[r²SCAN] CaSr2 [No. 63]: formation energy = 0.0 eV per atom
[HSE06] In2GaNaF6 [No. 166]: lowest optical phonon at the zone centre (negative if imaginary) = 23.26 cm⁻¹
[r2SCAN+rVV10] USe2Br2 [No. 12]: energy above hull = 0.0 meV/atom, cohesive energy = 4.19 eV/atom, density = 5.99 g/cm³, formation energy with spin-orbit coupling = -1.310 eV/atom
[r2SCAN+rVV10] Rb3Sb2Br9 [No. 164] (remark: has imaginary modes): most imaginary phonon frequency = -29 cm-1, highest phonon frequency = 216 cm-1